- intermetallic IrAu8 (I4/mmm): DFT (r2SCAN) cell volume (Z = 2) 308.0 Å³, volume per atom 17.11 Å³
- Hf2Zr4MnSn2 (Amm2): hybrid DFT (HSE06) cell volume (18 atoms) 381.2 Å³
- CsNaHgTe2 (I-4m2): PET-OMat-S (machine-learned potential) cell volume (10 atoms) 378.5 Å³
- silver gallium aluminum sulfide Ag2GaAlS4 (I-4): r2SCAN+rVV10 cell volume 337.3 Å³, number of formula units Z 2
- intermetallic Ag2Au (P-3m1): PET-MAD-S 1.6 (machine-learned potential) cell volume 52.60 Å³, number of formula units Z 1, volume per atom 17.53 Å³
- Ga7Pb2 (P-31m): DFT (r2SCAN) cell volume 202.3 Å³, number of formula units Z 1, volume per atom 22.48 Å³
- intermetallic Co2PdBi (Pmc21): r2SCAN+rVV10 cell volume 770.4 Å³, number of formula units Z 12, volume per atom 16.05 Å³
- magnesium cadmium oxide MgCd3O4 (Amm2): DFT (r2SCAN) cell volume 253.8 Å³, number of formula units Z 2
- intermetallic BaMgSn (Pnma): DFT (r2SCAN) cell volume 390.0 Å³, number of atoms in the cell 12, volume per atom 32.50 Å³
- Cd2STe (I-42d): hybrid DFT (HSE06) cell volume 480.2 Å³, number of formula units Z 4
- cadmium mercury sulfide CdHgS2 (P4/mmm): r2SCAN+rVV10 cell volume 82.06 Å³, number of formula units Z 1
- ilmenite-type ZnSnO3 (R-3): WC cell volume (hexagonal axes, Z = 6) 347.4 Å³, volume per atom 11.58 Å³